formula & space group & method & result \\
\hline
NiIr$_2$Se$_4$ & C2/m & GGA-PBEsol & volume of the unit cell 247.3 Å³; number of formula units Z 2; volume per atom 17.66 Å³ \\
sulfur & Pnnm & r2SCAN+D3(BJ) & volume of the unit cell 612.7 Å³; number of atoms in the cell 24 \\
antiperovskite La$_3$InO & Pm$\bar{3}$m & r²SCAN & volume of the unit cell 131.5 Å³; number of formula units Z 1; volume per atom 26.30 Å³ \\
V$_5$Ga$_2$C$_3$ & R$\bar{3}$m & GGA-PBEsol & volume of the unit cell (hexagonal axes, 30 atoms) 330.3 Å³ \\